DFT results

With optB86b-vdW, we obtain for tetragonal InO4Sb [P-421m] a magnetic moment of 0.00 μB/formula unit.
With r2SCAN, we obtain for hexagonal B6ThZr2 [P6/mmm] a magnetic moment of 0.00 μB/formula unit.
Calculations on LaPt3Be2 [P6/mmm] with PBE yield a magnetic moment of 0.00 μB/formula unit.
Calculations on trigonal AgPt2 [P-3m1] with optB86b-vdW yield a magnetic moment of 0.00 μB/formula unit.
With r2SCAN, we obtain for orthorhombic Ge4ScZr [Pmmn] a magnetic moment of 0.00 μB/formula unit.
With r2SCAN+rVV10, we obtain for orthorhombic Cl5CsCuRb2 [Ibam] a magnetic moment of 1.00 μB/formula unit.
With r2SCAN, we obtain for cubic PTm [Fm-3m] (remark: 4f moments left out) a magnetic moment of 0.00 μB/formula unit.
With PBEsol, we obtain for orthorhombic AsNa3S4 [Pmn21] a magnetic moment of 0.00 μB/formula unit.
Calculations on orthorhombic CsF2PuS [Cmcm] with r2SCAN yield a magnetic moment of 5.0 μB/formula unit.
With r2SCAN, we obtain for KZr6Se8 [P-3] a magnetic moment of 0.00 μB/formula unit.
With r2SCAN, we obtain for orthorhombic CoInPd4 [Cmmm] (remark: another spin order may be lower) a magnetic moment of 2.53 μB/formula unit.
Calculations on trigonal As2Hg [P-3m1] with r2SCAN yield a magnetic moment of 0.00 μB/formula unit.
With PBE, we obtain for trigonal AgAl6Co3Ru2 [P-3m1] (remark: another spin order may be lower) a magnetic moment of 1.25 μB/formula unit.
With BEEF-vdW, we obtain for tetragonal O10RhSi4 [P4/ncc] (remark: another spin order may be lower) a magnetic moment of 3.0 μB/formula unit.
With r2SCAN, we obtain for hexagonal EuSiZn [P63/mmc] a magnetic moment of 7.03 μB/formula unit.
Calculations on Ta2VCo2Si3 [Cmc21] with PBE yield a magnetic moment of 0.00 μB/formula unit.